DFT results

Formula	Symmetry	System	Functional	Remark	Result
AlB2-type titanium diboride	P6/mmm	-1.2% uniaxial deformation along [1-100]	GGA-PBEsol	without LO-TO splitting	highest Γ-point phonon frequency 938 1/cm
rhombohedral YThCTe	R3m	-	PBEsol, quasi-harmonic to first order	-	αL (directional mean, 300 K, PBEsol) 8.9 ppm/°C; average αL (PBEsol, 300–1000 K) 9.5 ppm/°C; GGA-PBEsol mean Grüneisen coefficient at room temperature 1.54
LaIn2	P63/mmc	-	PET-MAD-S 1.6 (machine-learned potential)	doubtful: it relaxed to a cell whose proportions differ from the given one's by over 8%	mean atomic volume 27.8 Å³ per atom
monoclinic KCuFeS2	Cm	-	r²SCAN	-	maximum atomic magnetic moment μ_max 3.22 μB; saturation magnetisation μ_0M_s 0.00 T; energy change from FM to the most stable non-FM ordering -47 meV per magnetic atom